Simulation summary

We ran DFT-r2SCAN on BiAlOsO₆ [P312, No. 149] and found that its electron occupation of the 6s subshell per bismuth atom is 1.8, its band center ε_6s − E_F of occupied Bi states is -9.21 eV, its electron occupation of the 6p subshell per bismuth atom is 1.2, its band center ε_6p − E_F of occupied Bi states is -5.15 eV, its electron occupation of the 3p subshell per aluminum atom is 0.6 and its band center ε_3p − E_F of occupied Al states is -5.46 eV. We ran r²SCAN+rVV10 on K₂CeNp₂S₆ [C2/m, No. 12] and found that its electron occupation of the 3p subshell per potassium atom is 6.0, its band center ε_3p − E_VBM of occupied K states is -14.03 eV, its electron occupation of the 5d subshell per cerium atom is 2.0, its electron occupation of the 4f subshell per cerium atom is 1.1, its band center ε_4f − E_VBM of occupied Ce states is -0.90 eV and its electron occupation of the 6d subshell per neptunium atom is 2.0. When C₂₂H₂₂MnN₈O₆S₂ [P1̄, No. 2] is calculated with r²SCAN+rVV10, the electron occupation of the 3d subshell per manganese atom is 5.2, the band center ε_3d − E_VBM of occupied Mn states is -2.11 eV, the electron occupation of the 2p subshell per carbon atom is 2.6, the band center ε_2p − E_VBM of occupied C states is -6.28 eV, the electron occupation of the 2p subshell per oxygen atom is 4.8 and the band center ε_2p − E_VBM of occupied O states is -5.22 eV. We ran DFT-r2SCAN on MgIr₂B₂ [Fddd, No. 70] and found that its electron occupation of the 5d subshell per iridium atom is 8.0, its band center ε_5d − E_F of occupied Ir states is -3.86 eV, its electron occupation of the 2p subshell per boron atom is 2.6 and its band center ε_2p − E_F of occupied B states is -4.48 eV. When K₂Pt(CN)₄Cl₂ [P2₁/c, No. 14] is calculated with DFT-r2SCAN, the electron occupation of the 3p subshell per potassium atom is 6.0, the band center ε_3p − E_VBM of occupied K states is -10.92 eV, the electron occupation of the 5d subshell per platinum atom is 8.1, the band center ε_5d − E_VBM of occupied Pt states is -4.04 eV, the electron occupation of the 2p subshell per carbon atom is 2.6 and the band center ε_2p − E_VBM of occupied C states is -2.87 eV. We ran r²SCAN+rVV10 on Pm₂TeS₂ [P3̄m1, No. 164] and found that its electron occupation of the 5d subshell per promethium atom is 1.8, its electron occupation of the 5s subshell per tellurium atom is 1.7, its band center ε_5s − E_VBM of occupied Te states is -10.15 eV, its electron occupation of the 5p subshell per tellurium atom is 4.7, its band center ε_5p − E_VBM of occupied Te states is -1.63 eV and its electron occupation of the 3p subshell per sulfur atom is 4.7. We ran r²SCAN+rVV10 on C₂₄H₂₆N₄O₁₄Zn [P1̄, No. 2] and found that its electron occupation of the 2p subshell per carbon atom is 2.7, its band center ε_2p − E_VBM of occupied C states is -4.90 eV, its electron occupation of the 2p subshell per oxygen atom is 4.7 and its band center ε_2p − E_VBM of occupied O states is -3.43 eV. We ran DFT-r2SCAN on LaY₂Au [Pnma, No. 62] and found that its electron occupation of the 5d subshell per lanthanum atom is 2.4, its band center ε_5d − E_F of occupied La states is -1.24 eV, its electron occupation of the 4f subshell per lanthanum atom is 0.1, its band center ε_4f − E_F of occupied La states is -1.27 eV, its electron occupation of the 4d subshell per yttrium atom is 1.9 and its band center ε_4d − E_F of occupied Y states is -1.27 eV. We ran DFT-r2SCAN on ScMnP [Pnma, No. 62] and found that its electron occupation of the 3d subshell per scandium atom is 2.1, its band center ε_3d − E_F of occupied Sc states is -2.40 eV, its electron occupation of the 3d subshell per manganese atom is 5.8, its band center ε_3d − E_F of occupied Mn states is -2.60 eV, its electron occupation of the 3p subshell per phosphorus atom is 4.1 and its band center ε_3p − E_F of occupied P states is -4.38 eV. We ran r²SCAN+rVV10 on Cs₄BiSbCl₁₂ [I4₁/amd, No. 141] and found that its electron occupation of the 5p subshell per cesium atom is 6.0, its band center ε_5p − E_VBM of occupied Cs states is -7.00 eV, its electron occupation of the 6s subshell per bismuth atom is 2.0, its band center ε_6s − E_VBM of occupied Bi states is -8.90 eV, its electron occupation of the 6p subshell per bismuth atom is 1.9 and its electron occupation of the 5s subshell per antimony atom is 0.9. When α-NaAlO₂ [R3̄m, No. 166] is calculated with DFT-r2SCAN, the electron occupation of the 3p subshell per aluminum atom is 0.7, the band center ε_3p − E_VBM of occupied Al states is -3.11 eV, the electron occupation of the 2p subshell per oxygen atom is 5.2 and the band center ε_2p − E_VBM of occupied O states is -1.92 eV. We ran DFT-r2SCAN on TiVTc2 [Fm-3m] and found that its electron occupation of the 3d subshell per titanium atom is 2.9, its band center ε_3d − E_F of occupied Ti states is -2.05 eV, its electron occupation of the 3d subshell per vanadium atom is 3.8, its band center ε_3d − E_F of occupied V states is -2.06 eV, its electron occupation of the 4d subshell per technetium atom is 6.2 and its band center ε_4d − E_F of occupied Tc states is -2.36 eV. We ran DFT-r2SCAN on Ce₂Rh₆P [Fm3̄m, No. 225] and found that its electron occupation of the 3p subshell per phosphorus atom is 3.2 and its band center ε_3p − E_F of occupied P states is -5.80 eV. We ran r²SCAN+U on Na₂Mn₂Fe(PO₄)₃ [C2, No. 5] and found that its electron occupation of the 2p subshell per oxygen atom is 5.1 and its band center ε_2p − E_VBM of occupied O states is -4.46 eV. We ran DFT-r2SCAN on Sc₂V₂Ge₂N [I4/mmm, No. 139] and found that its electron occupation of the 3d subshell per scandium atom is 1.8, its band center ε_3d − E_F of occupied Sc states is -2.36 eV, its electron occupation of the 3d subshell per vanadium atom is 3.7, its band center ε_3d − E_F of occupied V states is -2.25 eV, its electron occupation of the 4s subshell per germanium atom is 1.4 and its band center ε_4s − E_F of occupied Ge states is -9.09 eV. When Zr2RuPdBi2 [I-42d] is calculated with DFT-r2SCAN, the electron occupation of the 4d subshell per zirconium atom is 2.9, the band center ε_4d − E_VBM of occupied Zr states is -1.94 eV, the electron occupation of the 4d subshell per ruthenium atom is 7.6, the band center ε_4d − E_VBM of occupied Ru states is -1.85 eV, the electron occupation of the 4d subshell per palladium atom is 9.2 and the band center ε_4d − E_VBM of occupied Pd states is -3.86 eV. We ran r²SCAN+rVV10 on SrGa₂Te₄ [Cccm, No. 66] and found that its electron occupation of the 4s subshell per gallium atom is 1.2, its band center ε_4s − E_VBM of occupied Ga states is -6.56 eV, its electron occupation of the 4p subshell per gallium atom is 1.9, its electron occupation of the 5s subshell per tellurium atom is 1.7, its band center ε_5s − E_VBM of occupied Te states is -10.46 eV and its electron occupation of the 5p subshell per tellurium atom is 4.5. We ran DFT-r2SCAN on Zr₂RhGa₃ [Cm, No. 8] and found that its electron occupation of the 4p subshell per gallium atom is 2.3 and its band center ε_4p − E_F of occupied Ga states is -3.22 eV. When CuPdPuO₆ [P1̄, No. 2] is calculated with r²SCAN+U, the electron occupation of the 5f subshell per plutonium atom is 4.8, the band center ε_5f − E_VBM of occupied Pu states is -2.07 eV, the electron occupation of the 2p subshell per oxygen atom is 4.6 and the band center ε_2p − E_VBM of occupied O states is -3.46 eV. We ran r²SCAN+rVV10 on Eu₃As₂S₈ [R3̄c, No. 167] and found that its electron occupation of the 3p subshell per sulfur atom is 4.5 and its band center ε_3p − E_VBM of occupied S states is -3.85 eV. When Zn₃(VO)₂(PO₄)₄ [Fmm2, No. 42] is calculated with DFT-r2SCAN, the electron occupation of the 2p subshell per oxygen atom is 5.0 and the band center ε_2p − E_VBM of occupied O states is -2.99 eV. When ErCo₂Si₂ [I4/mmm, No. 139] is calculated with DFT-r2SCAN, the electron occupation of the 5d subshell per erbium atom is 2.3, the band center ε_5d − E_F of occupied Er states is -3.23 eV, the electron occupation of the 3d subshell per cobalt atom is 8.0, the band center ε_3d − E_F of occupied Co states is -2.20 eV, the electron occupation of the 3p subshell per silicon atom is 3.0 and the band center ε_3p − E_F of occupied Si states is -3.87 eV. We ran DFT-r2SCAN on Zr₂CoIr [Amm2, No. 38] and found that its electron occupation of the 4d subshell per zirconium atom is 3.0, its band center ε_4d − E_F of occupied Zr states is -2.45 eV, its electron occupation of the 3d subshell per cobalt atom is 7.9, its band center ε_3d − E_F of occupied Co states is -1.76 eV, its electron occupation of the 5d subshell per iridium atom is 8.0 and its band center ε_5d − E_F of occupied Ir states is -3.23 eV. When Ba₆Sb₂PBr₃ [C2/m, No. 12] is calculated with r²SCAN+rVV10, the electron occupation of the 5p subshell per barium atom is 6.0, the band center ε_5p − E_VBM of occupied Ba states is -13.21 eV, the electron occupation of the 5s subshell per antimony atom is 1.8, the band center ε_5s − E_VBM of occupied Sb states is -7.27 eV, the electron occupation of the 5p subshell per antimony atom is 5.0 and the band center ε_5p − E_VBM of occupied Sb states is -0.43 eV.